r²SCAN+rVV10 run on CdZn4Te4Se (Imm2) finished: hole mass (along a) = 0.25 m_e, hole mass (along c) = 0.56 m_e, hole mass (along b) = 2.0 m_e
HSE06 hybrid DFT run on Fe4Pd3Pt intermetallic (Pmma, No. 51) finished: computed band gap = 0.0 eV
GGA-PBEsol run on rubidium lithium nickel fluoride Rb2LiNiF6 (Fm-3m, No. 225), AFM stacking of FM (001) layers (remark: doubtful: the cells may differ in a second way, such as a distortion that only some of them made, so their differences needn't come from the stated change) finished: largest spin moment on one atom = 0.764 μB, energy relative to the ferromagnetic start = -10.33 meV per Ni atom
r²SCAN+rVV10 run on Ti4NbTe8 (C2/m) finished: magnetisation = 0.10 T, spin polarisation at Fermi level = 58 %
r2SCAN meta-GGA run on actinium gold zinc silicide Ac2Au4ZnSi3 (P-4m2, No. 115) finished: resistivity times mean free path along worst axis = 28.2 ×10⁻¹⁶ Ω m²
r²SCAN+U run on mariinskite (BeCr2O4) finished: field gradient Vzz (Be) = -0.186 ×10²¹ V/m², field gradient's asymmetry (Be) = 0.60, quadrupole coupling size (Be) = 0.239 MHz, highest NQR line (Be) = 0.126 MHz
r2SCAN meta-GGA run on barium calcium manganese oxide BaCaMnO4 (I4mm, No. 107), under uniaxial strain of +1.5% in the [001] direction finished: volume = 13 Å³ per atom
r²SCAN with HSE06 band edges run on magnesium niobium oxide Mg3Nb6O11 (P-3m1, No. 164), carbon at the oxygen position (C_O), 3f site at (0.5, 0, 0.5) (remark: further charges may be stable) finished: emission width at 300 K (hole capture at charge -1) = 0.34 eV
r2SCAN meta-GGA run on zirconium niobium oxide Zr6Nb2O17 (C2, No. 5) finished: volume = 11 Å³ per atom
r2SCAN meta-GGA run on CaLa3Ag4 intermetallic (P4/mmm, No. 123) finished: mean interband ε2 from 800 to 2500 nm = 29
r²SCAN+rVV10 run on BPN3H9 (P21/c, No. 14) finished: distance to the next valence band = 0.00 eV
r2SCAN meta-GGA run on zirconium silver oxide Zr3AgO (Cmcm, No. 63) finished: interband ε2 (3 eV) = 11, interband ε2 (5 eV) = 6.7
r²SCAN+U shifted to the HSE06 gap run on cerium manganese plutonium oxide CeMnPuO6 (P42nm, No. 102) finished: refractive index at long wavelengths = 2.28, electronic permittivity = 5.18, refractive index at 589 nm = 2.42, birefringence at long wavelengths = 0.363, birefringence at 589 nm = 0.416, onset of direct absorption at 1 per μm = 2.48 eV
r²SCAN+U run on Rb2NpCl8 (C2/m) finished: electrons per atom (filled shells, Rb 4p) = 6.0, band centre from the valence band top (filled shells, Rb 4p) = -8.99 eV, electrons per atom (filled shells, Np 6d) = 2.1, electrons per atom (filled shells, Np 5f) = 3.8, band centre from the valence band top (filled shells, Np 5f) = -0.76 eV, electrons per atom (filled shells, Cl 3p) = 5.3
r2SCAN meta-GGA run on titanium iridium nitride Ti6Ir2N (C2/m, No. 12) finished: reflectance (450 nm) = 43 %, reflectance (550 nm) = 48 %, reflectance (633 nm) = 51 %, reflectance (650 nm) = 51 %
r2SCAN meta-GGA run on platinum indium oxide PtIn8O8 (Fm-3m, No. 225) finished: static dielectric constant = 14
r²SCAN+rVV10 run on kesterite Cu2ZnSnS4, arsenic at the zinc position (As_Zn), site fraction 1/4 finished: substitution energy = 3.8 eV
HSE06 hybrid DFT run on hexagonal ZnTiO3, hydrogen at an interstitial site (H_i) finished: emission width at 300 K (hole capture at charge 0) = 0.70 eV
r²SCAN+rVV10 run on Sc4C2F3 (P-3m1, No. 164) finished: width of hyperbolic range = 0.24 eV, mean interband ε2 from 800 to 2500 nm = 1.2
r²SCAN+U run on La4Ni3O8 (I4/mmm) finished: energy above hull = 122 meV/atom, density = 6.87 g/cm³
r2SCAN meta-GGA run on iron gallium carbide Fe6Ga2C (P4/mmm, No. 123) finished: permittivity at 633 nm (ε1) = 2.1, permittivity at 633 nm (ε2) = 20
r²SCAN+rVV10 with HSE06 band edges run on CaMg2Bi2(0001)/AlGaAs2(001) [zincblende (100)] interface finished: conduction offset (film less substrate) = -0.39 eV
r²SCAN+SOC run on rock-salt YN (Fm-3m), electrons (remark: The undoped crystal's own electrons and holes change the coefficient by 10 μV/K or more up to 10¹⁸ per cm³ at 600 K and up to 10¹⁹ at 900 K, and the second set's often at heavier doping and lower temperature too. Those values hang on the gap, and on giving electrons and holes the same relaxation time. r2SCAN usually makes a gap too narrow. HSE06 gives these bands a gap of 1.07 eV) finished: highest power factor over relaxation time (300 K) = 9.3 ×10¹⁰ W/(m K² s), highest power factor over relaxation time (600 K) = 25 ×10¹⁰ W/(m K² s), highest power factor over relaxation time (900 K) = 45 ×10¹⁰ W/(m K² s)
r2SCAN meta-GGA run on magnesium sulfide MgS (F-43m, No. 216) finished: density = 2.07 g/cm³, energy above competing phases = 29 meV/atom, cohesive energy = 3.97 eV/atom; vs measured: MgS (Fm-3m): density 2.7 g/cm³, cohesive energy 185 kcal/mol (six-coordinate structure)
HSE06 hybrid DFT run on barium lanthanum aluminum selenide Ba2LaAlSe5 (Cmc21, No. 36), (010) slab, LaSe termination above Se, from the bulk band edges finished: surface ionization energy = 5.5 eV
r2SCAN meta-GGA run on La4ScAg intermetallic (P4/mmm, No. 123) finished: electrons per atom (filled shells, La 5d) = 2.4, band centre from the Fermi level (filled shells, La 5d) = -1.02 eV, electrons per atom (filled shells, La 4f) = 0.1, band centre from the Fermi level (filled shells, La 4f) = -0.71 eV, electrons per atom (filled shells, Sc 3d) = 1.6, band centre from the Fermi level (filled shells, Sc 3d) = -0.74 eV
r2SCAN meta-GGA run on hafnium zirconium arsenide HfZrAs (Pnma, No. 62) finished: density = 9.77 g/cm³, energy above competing phases = 12 meV/atom, cohesive energy = 5.97 eV/atom, states at Fermi level = 0.67 per eV per atom
GGA-PBEsol run on TiPtAl5 intermetallic (P4/mmm, No. 123), silicon at the aluminum position (Si_Al) (12-fold site), site fraction 1/20 finished: substitution energy = 0.4 eV
r²SCAN+rVV10 run on Y3PTe2 (C2/m, No. 12) finished: nearest neighbours (Y–P) = 2.79 Å, nearest neighbours (Y–Te) = 3.01 Å
r2SCAN meta-GGA run on potassium lithium beryllium hydride KLiBeH4 (P21/m, No. 11) finished: volume = 11 Å³ per atom
MACE-MPA-0 (machine-learned potential) run on ordered Ba0.25Sr0.5Ca0.25O (Cmmm, No. 65) finished: bulk modulus = 84 GPa
r2SCAN meta-GGA run on In12GaSn3 intermetallic (P4/mmm, No. 123) finished: states at the Fermi level = 0.45 per eV per atom